First-principles data

crystal; space group; case; method; remark; result
tetragonal ordered BaMg₂Ga₁.₅Al₀.₅; P4̄m2, No. 115; -; r²SCAN; -; ρ × λ (worst axis) 21.3 ×10⁻¹⁶ Ω m²
alpha-aluminum; -; dilute Ga solute; r²SCAN; it replaces Al; "enthalpy of solution from the pure element 0.21 eV; solution energy E_sol at solute saturation 0.21 eV; misfit volume ΔV 0.8 Å³ per solute atom; strongest solute–vacancy binding energy among neighboring sites 0.11 eV"
orthorhombic RbTlTe; Pnma, No. 62; -; Meep, on r²SCAN+U with the gap of HSE06; -; "extinction ratio of the wire grid at 365 nm 26.4 dB; 365 nm transmittance as a wire-grid polarizer 66 %"
tetragonal ordered Si₀.₅Ge₀.₅; P4̄m2, No. 115; +1.5% equibiaxial strain in (100); B3LYP; -; "lowest photon energy hν with α ≥ 10 μm⁻¹ 3.083 eV; reflectivity R(λ = 589 nm) 32.67 %; optical constant n at 589 nm 3.668; k at 589 nm 0.024; optical constant n at 193 nm 1.808; k at 193 nm 3.339"
monoclinic In₂GaTe₃; C2/m, No. 12; -; HSE06; -; "calculated minimum direct band gap 1.95 eV; bandgap calculated with spin–orbit coupling (SOC) 1.71 eV; density 5.06 g/cm³; energy relative to the most stable decomposition products 20 meV/atom"
cubic Zn₂Si; Fm3̄m, No. 225; -1% equibiaxial strain in (001); HSE12s; without LO-TO splitting; highest Γ-point phonon frequency 237 cm⁻¹
tetragonal ordered CuIn₀.₅Al₀.₅Se₂; I4̄, No. 82; hydrogen interstitial defect, in the growth environment that most promotes this defect; r²SCAN with HSE06 band edges; -; "E_f(q = +1, EF = E_VBM) 0.98 eV; E_f(q = -1, EF = E_VBM) 2.94 eV"
Li5AlCl8; Cmmm; -; r²SCAN; -; incompressibility 26 GPa